Calculated properties

* Au2Ni (I4/mmm): MACE-MPA-0 (machine-learned potential) cell volume V 94.17 Å³, number of formula units Z 2
* hcp Y (P63/mmc): AM05 cell volume V (2 atoms) 63.25 Å³